Simulation summary

| Formula | Space group | Case | experimental value | Theory | Remark | Result |
|---|---|---|---|---|---|---|
| Sc5Rh2Al4 | Pbam | - | - | r2SCAN | - | density of states at the Fermi energy 0.48 per eV per atom |
| MoRh3Al2 | P4/mmm | - | - | HSE06 | doubtful: it includes the strain energy of another functional's geometry | ΔHf -0.95 eV atom⁻¹ |
| MoFe3 | P4/mmm | - | - | r2SCAN | - | reflectance dip wavelength 460 nm; reflectivity at the dip 54 % |
| calcium iodide | P-3m1 | - | formation enthalpy = -533.5 kJ/mol (single crystal, 298 K) | r²SCAN, corrected for spin-orbit coupling | - | ΔHf -1.85 eV atom⁻¹ |
| Sn5Sb6 | Cmmm | - | - | r2SCAN | - | magnetic moment per atom 0.00 μ_B/atom |
| Rb3Ta2AsS11 | Cc | - | - | r²SCAN+rVV10 shifted to the HSE06 gap | - | photon energy at which the direct absorption coefficient reaches 1 μm⁻¹ 2.85 eV; theoretical absorption threshold measured from the band-gap energy 0.08 eV; photon energy at which the direct absorption coefficient reaches 10 μm⁻¹ 2.91 eV; α_direct at λ = 589 nm 0.00 per μm; theoretical maximum power conversion efficiency of a 0.5 μm thick solar cell from direct absorption 6.1 % |
| P63/mmc Ta2AlC(0001) on Cmc21 ZrGeTe4(010) | - | - | - | r²SCAN+rVV10 with HSE06 band edges | this method failed a lab check: a barrier's change between two metals on one substrate | n-type Schottky barrier 0.28 eV; p-type Schottky barrier 0.36 eV |
| V5Te4(0 0 1) | C2/m | top layer Te, then V | - | r2SCAN | - | vertical relaxation of surface tellurium (negative towards the centre of the slab) 0.03 Å |
| orthorhombic perovskite strontium stannate | Pnma | interstitial Cl (Cl_i) | - | r²SCAN, against HSE06's band edges | - | donor ionization energy 1.44 eV; depth ΔE of the deepest defect level from the closer of Ec and Ev 1.44 eV |
| Na2U2SiO8F2 | I4_1/amd | - | - | r2SCAN | - | vibrational free energy at 50 K 64 meV per atom; vibrational free energy at 100 K 61 meV per atom; vibrational free energy at 200 K 48 meV per atom; vibrational free energy at 298 K 27 meV per atom; vibrational free energy at 600 K -73 meV per atom; vibrational free energy at 1000 K -262 meV per atom |
| HfCoSi2 | Immm | - | - | r2SCAN | - | hafnium 5d occupation number per atom 3.4; EF-referenced center of mass of the occupied Hf 5d partial DOS -3.10 eV; cobalt 3d occupation number per atom 8.0; EF-referenced center of mass of the occupied Co 3d partial DOS -2.25 eV; silicon 3p occupation number per atom 2.8; EF-referenced center of mass of the occupied Si 3p partial DOS -4.32 eV |
| tetragonal La4310 | - | - | - | r²SCAN+U | - | average QTAIM atomic volume of La 17.6 Å³; average QTAIM atomic volume of Ni 7.2 Å³; average QTAIM atomic volume of O 11.5 Å³ |
| Sr2Pd3Ge | R-3m | - | - | HSEsol | - | N(E) within ~0.2 eV of EF 0.318 states/eV per atom; G_VRH 25.58 GPa; isotropic Young's modulus in the Voigt–Reuss–Hill (VRH) scheme 69.93 GPa; single-crystal elastic constant C11 138.3 GPa; single-crystal elastic constant C12 53.18 GPa; single-crystal elastic constant C13 62.70 GPa |
| In2AlSb3 | I-4m2 | holes | - | r²SCAN with spin–orbit coupling | The undoped crystal's own electrons and holes change the coefficient by 10 μV/K or more up to 10¹⁹ per cm³ at 900 K, and the second set's often at heavier doping and lower temperature too. Those values hang on the gap, and on giving electrons and holes the same relaxation time. r2SCAN usually makes a gap too narrow. HSE06 gives these bands a gap of 0.70 eV | maximum PF/τ at 300 K 4.6 ×10¹⁰ W/(m K² s); maximum PF/τ at 600 K 15 ×10¹⁰ W/(m K² s); maximum PF/τ at 900 K 29 ×10¹⁰ W/(m K² s) |
| Ti5In2Bi | I4/mmm | - | - | r2SCAN | - | mean Bader effective charge QB of Ti 0.66 e; mean Bader effective charge QB of In -0.87 e; mean Bader effective charge QB of Bi -1.57 e |
| IrPdSb | P4/nmm | - | - | r2SCAN | - | dNN(Pd–Sb) 2.59 Å; dNN(Ir–Sb) 2.64 Å |